Br6RhSc (C2); rVV10; cell volume (Z = 2): 450.5 Å³
GaGeS3 (P-31m); vdW-DF3-opt2; unit-cell volume: 206.1 Å³; number of formula units Z: 2